Task: estimate the r2SCAN result for Cs2AgCuO2 [C2/m].
Answer: net magnetic moment 0.00 μB per formula unit

Q: What does r2SCAN give for Ni3In2Pb [P6/mmm]?
A: The net magnetic moment is 0.00 μB per formula unit.

Q: What does RPBE give for Mn2BiAs [P-6m2]?
A: The net magnetic moment is 6.93 μB per formula unit.

Q: What does r2SCAN give for Ti2NbPt3 [Imma]?
A: The net magnetic moment is 1.05 μB per formula unit.

Q: What does PBEsol give for Au5Ga4Sb3 [R-3m]?
A: The net magnetic moment is 0.00 μB per formula unit.

Task: estimate the r2SCAN result for Li5GeN3 [Imm2].
Answer: net magnetic moment 0.00 μB per formula unit

Task: estimate the r2SCAN+U result for AgCuNiF6 [P-31c].
Answer: net magnetic moment 0.00 μB per formula unit

Task: estimate the PBEsol result for Heusler TiCo2Sn [Fm-3m].
Answer: net magnetic moment 1.99 μB per formula unit

Task: estimate the PBEsol result for Pu4Tc7Ge6 [Im-3m].
Answer: net magnetic moment 12.76 μB per formula unit

Q: What does r2SCAN give for Fe2N [Pbcn]?
A: The net magnetic moment is 0.00 μB per formula unit.

Q: What does HSE06 give for MgHgS2 [I-42d]?
A: The net magnetic moment is 0.00 μB per formula unit.

Task: estimate the r2SCAN result for NaZnAl13Te20 [P1].
Answer: net magnetic moment 0.00 μB per formula unit

Task: estimate the r2SCAN result for Rh2SbTe3 [Pc].
Answer: net magnetic moment 0.00 μB per formula unit

Q: What does r2SCAN+rVV10 give for PdNb2Se6 [C2/m]?
A: The net magnetic moment is 0.00 μB per formula unit.

Q: What does LDA give for MnAlH6 [R-3] (remark: another spin order may be lower)?
A: The net magnetic moment is 2.05 μB per formula unit.

Task: estimate the r2SCAN result for Na6ScTa3Si6O24 [P1].
Answer: net magnetic moment 0.00 μB per formula unit